Simulation summary

Task: estimate the r²SCAN + SOC result for Sn4Te3Se (Cmmm) (remark: The undoped crystal's own electrons and holes change the coefficient by 10 μV/K or more up to 10¹⁹ per cm³ at 300 K, up to 10¹⁹ at 600 K and up to 10²⁰ at 900 K, and the second set's often at heavier doping and lower temperature too. Those values, of which some even have their sign reversed, hang on the overlap, and on giving electrons and holes the same relaxation time. r2SCAN can close a real gap. HSE06 gives these bands no gap).
Answer: undoped Seebeck coefficient (300 K) -34 μV/K, undoped Seebeck coefficient (600 K) 16 μV/K and undoped Seebeck coefficient (900 K) 55 μV/K

Task: estimate the r²SCAN + SOC result for SrRh2Ga2 (Fddd) (remark: The undoped crystal's own electrons and holes change the coefficient by 10 μV/K or more up to 10¹⁹ per cm³ at 300 K, up to 10²⁰ at 600 K and up to 10²¹ at 900 K, and the second set's often at heavier doping and lower temperature too. Those values, of which some even have their sign reversed, hang on the gap, and on giving electrons and holes the same relaxation time. HSE06 gives these bands a gap of 0.05 eV).
Answer: undoped Seebeck coefficient (c, 300 K) -126 μV/K, undoped Seebeck coefficient (c, 600 K) -97 μV/K and undoped Seebeck coefficient (c, 900 K) -78 μV/K

Q: What does r²SCAN + SOC give for Hf3Pt4Bi2Sb2 (I-42m) (remark: The undoped crystal's own electrons and holes change the coefficient by 10 μV/K or more up to 10¹⁸ per cm³ at 600 K and up to 10¹⁹ at 900 K, and the second set's often at heavier doping and lower temperature too. Those values, of which some even have their sign reversed, hang on the gap, and on giving electrons and holes the same relaxation time. HSE06 gives these bands a gap of 0.71 eV)?
A: The undoped Seebeck coefficient (a, 300 K) is -181 μV/K, the undoped Seebeck coefficient (a, 600 K) is -127 μV/K, the undoped Seebeck coefficient (a, 900 K) is -104 μV/K, the undoped Seebeck coefficient (c, 300 K) is -334 μV/K, the undoped Seebeck coefficient (c, 600 K) is 24 μV/K and the undoped Seebeck coefficient (c, 900 K) is 96 μV/K.

Task: estimate the r²SCAN + SOC result for Te3Se4 (C2/m) (remark: The undoped crystal's own electrons and holes change the coefficient by 10 μV/K or more up to 10²¹ per cm³ at 300 K, up to 10²¹ at 600 K and up to 10²¹ at 900 K, and the second set's often at heavier doping and lower temperature too. Those values, of which some even have their sign reversed, hang on the overlap, and on giving electrons and holes the same relaxation time. r2SCAN can close a real gap. HSE06 gives these bands no gap).
Answer: undoped Seebeck coefficient (300 K) 0 μV/K, undoped Seebeck coefficient (600 K) 4 μV/K and undoped Seebeck coefficient (900 K) 10 μV/K

Task: estimate the r²SCAN + SOC result for Rb3As (P63/mmc) (remark: The undoped crystal's own electrons and holes change the coefficient by 10 μV/K or more up to 10¹⁹ per cm³ at 300 K, up to 10²⁰ at 600 K and up to 10²¹ at 900 K, and the second set's often at heavier doping and lower temperature too. Those values, of which some even have their sign reversed, hang on the gap, and on giving electrons and holes the same relaxation time. r2SCAN usually makes a gap too narrow. HSE06 gives these bands a gap of 0.39 eV).
Answer: undoped Seebeck coefficient (a, 300 K) -239 μV/K, undoped Seebeck coefficient (a, 600 K) -146 μV/K, undoped Seebeck coefficient (a, 900 K) -126 μV/K, undoped Seebeck coefficient (c, 300 K) -272 μV/K, undoped Seebeck coefficient (c, 600 K) -148 μV/K and undoped Seebeck coefficient (c, 900 K) -128 μV/K

Task: estimate the HSE06 + SOC result for As2TeSe2 (R3m).
Answer: undoped Seebeck coefficient (a, 600 K) -237 μV/K, undoped Seebeck coefficient (a, 900 K) -171 μV/K, undoped Seebeck coefficient (c, 600 K) 317 μV/K and undoped Seebeck coefficient (c, 900 K) 175 μV/K

Q: What does HSE06 + SOC give for Cu2SiSeS2 (Imm2)?
A: The undoped Seebeck coefficient (a, 600 K) is -483 μV/K, the undoped Seebeck coefficient (a, 900 K) is -393 μV/K, the undoped Seebeck coefficient (b, 600 K) is -1126 μV/K, the undoped Seebeck coefficient (b, 900 K) is -730 μV/K, the undoped Seebeck coefficient (c, 600 K) is 459 μV/K and the undoped Seebeck coefficient (c, 900 K) is 338 μV/K.

Q: What does r²SCAN + SOC give for ErWC2 (Pnma) (remark: The undoped crystal's own electrons and holes change the coefficient by 10 μV/K or more up to 10²¹ per cm³ at 300 K, up to 10²¹ at 600 K and up to 10²¹ at 900 K, and the second set's often at heavier doping and lower temperature too. Those values, of which some even have their sign reversed, hang on the overlap, and on giving electrons and holes the same relaxation time. r2SCAN can close a real gap)?
A: The undoped Seebeck coefficient (c, 300 K) is -12 μV/K, the undoped Seebeck coefficient (c, 600 K) is -24 μV/K and the undoped Seebeck coefficient (c, 900 K) is -37 μV/K.